DFT results

Crystal  Space group  Method  Remark  Result
BiInO3  R-3, No. 148  PBEsol  -  conventional cell volume (hexagonal axes) 431.5 Å³; number of atoms in the cell 30; volume per atom 14.38 Å³
CsBa5Ta4Nb2O18  Pmmm, No. 47  PBEsol  -  conventional cell volume 405.9 Å³; number of atoms in the cell 30; volume per atom 13.53 Å³
Sm6CrO12  R-3, No. 148  r²SCAN  -  conventional cell volume (hexagonal axes) 808.3 Å³; number of formula units Z 3
KUOsO6  F-43m, No. 216  r2SCAN+U  -  conventional cell volume (Z = 4) 521.3 Å³; volume per atom 14.48 Å³
Zn16S15  I-43m, No. 217  r²SCAN  -  conventional cell volume 1201 Å³; number of atoms in the cell 62; volume per atom 19.37 Å³
CaPbTi2O6  P4/mmm  r²SCAN  -  conventional cell volume 118.1 Å³; number of atoms in the cell 10
In4SiS4  Cc  PET-OMat-S (machine-learned potential)  doubtful: it relaxed to a cell whose proportions differ from the given one's by over 8%  conventional cell volume (Z = 4) 993.8 Å³
MgZn3S2Se2  Pm  HISS  -  conventional cell volume (8 atoms) 175.2 Å³